Computed values

With PET-OMat-S (machine-learned potential), we obtain for Ca3Mn2O7 (space group Cmc21, #36) a unit cell volume (Z = 4) of 557.3 Å³.

Calculations on LiH (space group Fm-3m, #225) with PBE yield a conventional cell volume of 64.90 Å³, a number of formula units Z of 4 and a volume per atom of 8.113 Å³.

With r2SCAN, we obtain for NaBe4As3 (space group R-3m) a unit-cell volume (hexagonal axes, 24 atoms) of 384.2 Å³.

With r2SCAN+D4, we obtain for WO2Br2 (space group Pmc21, #26) a unit-cell volume of 249.5 Å³ and a number of formula units Z of 2.

With PBE, we obtain for Mo3Pt (space group Pm-3m, #221) a cell volume V (Z = 1) of 62.96 Å³.

With PBEsol, we obtain for LaNb2Si2C (space group P4/mmm) a cell volume V of 103.8 Å³ and a number of formula units Z of 1.

Calculations on MgNb2Rh3 (space group P4/mmm, #123) with HISS yield a volume of the conventional unit cell (Z = 1) of 90.83 Å³.

Calculations on RhNiCuAl (space group P4mm, #99) with PBEsol yield a conventional cell volume (Z = 1) of 48.75 Å³.

With r2SCAN, we obtain for Cu2MgSiTeSe3 (space group Cm, #8) a cell volume of 372.0 Å³ and a number of formula units Z of 2.

With r2SCAN, we obtain for La4N3H (space group Cmmm, #65) a volume of the conventional unit cell (Z = 2) of 293.6 Å³.

With EAM (force field), we obtain for Ta8CoNi3Al12 (space group R-3m, #166) (remark: doubtful: it relaxed to a cell whose proportions differ from the given one's by over 8%) a cell volume (hexagonal axes) of 1150 Å³ and a number of formula units Z of 3.

Calculations on Ge2SSe3 (space group Cm, #8) with HSE06+D3(BJ) yield a unit cell volume of 322.0 Å³ and a number of formula units Z of 2.

With PBEsol, we obtain for Sc2In3Al2N7 (space group I4mm, #107) a cell volume (28 atoms) of 312.0 Å³.

With r2SCAN, we obtain for Cd3Zn5S4Se4 (space group P3m1) a cell volume of 371.9 Å³ and a number of formula units Z of 1.

Calculations on VFe2Sn (space group Ama2) with PBE yield a unit cell volume (Z = 4) of 232.1 Å³ and a volume per atom of 14.51 Å³.

With PBE, we obtain for zinc-blende CdTe (space group F-43m) a unit cell volume (8 atoms) of 286.9 Å³ and a volume per atom of 35.86 Å³.

With MACE-MPA-0 (machine-learned potential), we obtain for Na2MgSiTe4 (space group I-42m) a volume of the unit cell of 476.8 Å³ and a number of atoms in the cell of 16.

With RPBE, we obtain for GeC (space group R-3m, #166) a unit cell volume (hexagonal axes) of 154.3 Å³, a number of formula units Z of 6 and a volume per atom of 12.86 Å³.

Calculations on Gd2Mn2Cl (space group P63/mmc) with r2SCAN+rVV10 yield a cell volume of 222.0 Å³ and a number of atoms in the cell of 10.

With PBEsol, we obtain for B2 ScZn (space group Pm-3m) a volume of the unit cell of 35.98 Å³, a number of atoms in the cell of 2 and a volume per atom of 17.99 Å³.

Calculations on PtSeS (space group P2/m, #10) with rev-vdW-DF2 yield a cell volume V (Z = 4) of 245.9 Å³.

With MACE-MPA-0 (machine-learned potential), we obtain for Cd2GaBiO6 (space group R3, #146) a volume of the unit cell (hexagonal axes) of 384.1 Å³, a number of formula units Z of 3 and a volume per atom of 12.80 Å³.

With LDA, we obtain for GaBAs2 (space group P-4m2) a volume of the conventional unit cell (Z = 1) of 70.04 Å³.

With r2SCAN+rVV10, we obtain for MnPt5Zn4 (space group P4/mmm, #123) a cell volume (10 atoms) of 141.3 Å³.